First-principles data

MgS (100) [Fm3̄m] on a Bi₂Al₄O₉ (001) [Pbam] substrate; r2SCAN+rVV10; work of separation 0.37 J/m²; shortest distance across 2.03 Å; interface dipole 1.08 eV
tetragonal CeCu₂Sn₂ (space group P4/nmm, no. 129); r²SCAN; states at Fermi level with spin-orbit coupling 0.41 per eV per atom